First-principles data

1. tetragonal Hf4AlBi2 [I4/mcm, No. 140]: r2SCAN μ_Hf 0.25 μ_B